First-principles data

According to HSE06 hybrid DFT, Ba₄FeO₅ (#47) has a total spin moment of 0.00 μB per formula unit. According to r2SCAN meta-GGA, CuCrCl3Br (P1) (remark: not the ground state) has a total spin moment of 0.00 μB per formula unit. At the r²SCANh level, TaCd8Zn7Si16P32 (I-4) (remark: the magnetic order is undecided) shows a total spin moment of 1.00 μB per formula unit. At the r2SCAN meta-GGA level, BaAcScHfO₆ (#82) shows a total spin moment of 0.00 μB per formula unit. At the r2SCAN meta-GGA level, Sr₅O₄Te (#82) shows a total spin moment of 0.00 μB per formula unit. At the HSE06 hybrid DFT level, TlLa₁₅In₁₅RhO₄₈ (#1) shows a total spin moment of 0.00 μB per formula unit. At the r²SCAN+U level, Cr8Ti7SnF48 (I4/mmm) (remark: the magnetic order is undecided) shows a total spin moment of 16.0 μB per formula unit. According to HSE06 hybrid DFT, LaPa₂O₆ (#71) (remark: the magnetic order is undecided) has a total spin moment of 0.00 μB per formula unit. At the r²SCAN+rVV10 level, Zr₅GaBi₂ (#140) shows a total spin moment of 0.00 μB per formula unit. At the GGA-PBEsol level, Fe₃As (#221) shows a total spin moment of 6.35 μB per formula unit. According to r2SCAN meta-GGA, L21 ScAg₂In has a total spin moment of 0.00 μB per formula unit. At the GGA-PBEsol level, Zr₂AlN MAX phase shows a total spin moment of 0.00 μB per formula unit.